Simulation summary

- Pb3CdS3Se in R3m: PET-OMAD-S (machine-learned potential) conventional cell volume (hexagonal axes) 592.7 Å³, number of atoms in the cell 24